DFT results

WZrC2 in R-3m by GGA-PBEsol => volume of the unit cell (hexagonal axes) 135.2 Å³, number of formula units Z 3
Mn3InC in Pm-3m by AM05 => volume of the unit cell (Z = 1) 57.16 Å³
silver thiophosphate in P-43m by CAM-B3LYP => volume of the unit cell 180.7 Å³, number of atoms in the cell 8, volume per atom 22.58 Å³
Zr2Pt2GaP in I-42d by PET-OMat-S (machine-learned potential) => volume of the unit cell 465.8 Å³, number of atoms in the cell 24, volume per atom 19.41 Å³
ZrGe2O6 in P-31m by GGA-PBEsol => volume of the unit cell (Z = 1) 94.36 Å³
PdNiCuSi in I-4m2 by HSE12 => volume of the unit cell 96.28 Å³, number of formula units Z 2
SnPtS4 in P2/m by PET-MAD-S 1.6+D3(BJ) (machine-learned potential) => volume of the unit cell (6 atoms) 124.4 Å³
TaPd in P4/mmm by optB88-vdW => volume of the unit cell 32.66 Å³, number of atoms in the cell 2
TiTa3C4 in P3m1 by PET-OMat-S (machine-learned potential) => volume of the unit cell (8 atoms) 111.2 Å³, volume per atom 13.90 Å³
orthorhombic perovskite lanthanum indate by r2SCAN+D3 => volume of the unit cell 279.0 Å³, number of atoms in the cell 20
MnGe3O7 in R-3 by r2SCAN+U+rVV10 => volume of the unit cell (hexagonal axes, 66 atoms) 721.4 Å³
Ti5Ni4Pd2Al in Imm2 by GGA-PBEsol => volume of the unit cell (24 atoms) 324.6 Å³
CaCu5-type YNi5 by PET-OMat-S (machine-learned potential) => volume of the unit cell 80.88 Å³, number of formula units Z 1
SrPt2 in Fd-3m by PET-OMat-S (machine-learned potential) => volume of the unit cell 488.7 Å³, number of atoms in the cell 24
Pb2SnS2Te in P3m1 by GGA-PBEsol => volume of the unit cell 164.1 Å³, number of formula units Z 1, volume per atom 27.35 Å³
Pr2CoSi in R3m by r2SCAN+rVV10 => volume of the unit cell (hexagonal axes) 316.6 Å³, number of atoms in the cell 12